Calculated properties

[MACE-MPA-0 (machine-learned potential)] PbTa₅C₃Ge₃ in P3m1, #156 (remark: doubtful: it relaxed to a cell whose proportions differ from the given one's by over 8%): volume of the conventional unit cell = 216.9 Å³, number of formula units Z = 1
[DFT (r2SCAN)] Au2GaSn2 in Cmc21: volume of the conventional unit cell = 481.7 Å³, number of atoms in the cell = 20
[r²SCAN+rVV10] BiCuInSe4 in R-3m: volume of the conventional unit cell (hexagonal axes) = 2092 Å³, number of formula units Z = 12
[DFT (r2SCAN)] actinium cadmium indium oxide AcCdInO₄ in P2₁/c, #14: volume of the conventional unit cell (Z = 4) = 404.0 Å³
[SevenNet-0 (machine-learned potential)] Rb₂HOBr in P2₁/m, #11: volume of the conventional unit cell (10 atoms) = 278.8 Å³
[DFT (r2SCAN)] cubic lead scandium tantalate in Fm-3m, #225: volume of the conventional unit cell (40 atoms) = 537.6 Å³, volume per atom = 13.44 Å³
[DFT-PBEsol] AlB2-type chromium diboride: volume of the conventional unit cell = 22.18 Å³, number of formula units Z = 1, volume per atom = 7.394 Å³
[DFT (r2SCAN)] titanium tantalum boride TiTaB₆ in Cm, #8: volume of the conventional unit cell = 133.3 Å³, number of formula units Z = 2, volume per atom = 8.330 Å³